{"formula": "trigonal AgSbCl", "sg": "P-3m1, No. 164", "case": "compare: mixture", "xc": "LDA against the same mixture", "energy in LDA above the mixture of its competing phases [meV per atom]": 148}